Calculated properties

When WMo3S8 in #187 is calculated with rVV10, the volume of the conventional unit cell is 222.6 Å³ and the number of formula units Z is 1.